Calculated properties

non-crystalline Ta₀.₈₄W₀.₁₆O₂.₅₈ was studied in r²SCAN+rVV10 (remark: a learned potential made the glass), where its electronic dielectric constant equals 4.09 and its static dielectric constant equals 20.3.